DFT results

Formula  Space group  Method  Sc–Fe nearest-neighbor distance [Å]  Sc–Zn nearest-neighbor distance [Å]
Fe2 Sc8 Zn1  Imm2, orthorhombic  r2SCAN meta-GGA  2.60  2.68